{"formula": "monoclinic Ca5P8", "sg": "No. 12", "xc": "r2SCAN", "electronic permittivity": 8.36, "ionic permittivity": 7.34, "refractive index": 2.89, "birefringence": 0.070, "reflectance below the gap": 0.236, "electronic polarisability [Å³ per formula unit]": 49.6}
{"formula": "orthorhombic Ba(H2PO2)2", "sg": "No. 68", "xc": "HSE06", "electronic permittivity": 2.60, "refractive index": 1.61, "birefringence": 0.021, "reflectance below the gap": 0.055, "electronic polarisability [Å³ per formula unit]": 12.0}
{"formula": "rhombohedral CuCrS2", "sg": "No. 160", "xc": "HSE06", "electronic permittivity": 9.16, "refractive index": 3.03, "birefringence": 0.044, "reflectance below the gap": 0.253, "electronic polarisability [Å³ per formula unit]": 11.4}
{"formula": "orthorhombic YFeO3", "xc": "r2SCAN+U and HSE06", "electronic permittivity": 4.96, "ionic permittivity": 19.3, "refractive index": 2.23, "birefringence": 0.051, "reflectance below the gap": 0.144, "electronic polarisability [Å³ per formula unit]": 7.67, "experiment": "size of the birefringence 0.034 (single crystal, n_a - n_b, light along c, wavelengths 1100-1800 nm; later compensator data somewhat smaller, polarization rotation spectrum)"}